When Si on B's site in γ-BiB3O6 in P21/c (site 4e at 0.32 0.66 0.79) is calculated with r2SCAN with HSE06 band edges, the zero phonon line (hole capture at charge 0) is 3.92 eV, the relaxation energy (hole capture at charge 0) is 1.17 eV, the mean phonon energy (hole capture at charge 0) is 58 meV, the lower bound on the Huang Rhys factor (hole capture at charge 0) is 19.9, the classical barrier to nonradiative capture (hole capture at charge 0) is 1.63 eV and the emission peak if radiative (hole capture at charge 0) is 2.75 eV. We ran r²SCAN on rhombohedral NaTbS2 (sodium terbium sulfide) in R-3m and found that its electrons per atom (filled shells, Tb 5d) is 1.8, its electrons per atom (filled shells, S 3p) is 4.9 and its band centre from the valence band top (filled shells, S 3p) is -1.51 eV.